| Compound | Space group | Case | Theory | Remark | Result |
|---|---|---|---|---|---|
| HfSiO4 | I41/amd, No. 141 | F–H defect pair (F_O–H_i) | DFT (r2SCAN) | some electrons of F_O–H_i(-4) may be the host's own | metastable (3-/4-) transition level above the valence band 5.79 eV |
| HfZrO4 | Pc | Al on Zr's site next to interstitial H, an ordered alloy | DFT (r2SCAN) | - | metastable (0/1-) acceptor level above the valence band 4.53 eV; metastable (1-/2-) double acceptor level above the valence band 2.65 eV |
| rutile GeO2 | - | F–N defect pair (F_O–N_O) | hybrid DFT (HSE06) | - | metastable (3+/2+) triple donor level above the valence band 0.17 eV; metastable (3+/2+) triple donor level below the conduction band 3.57 eV |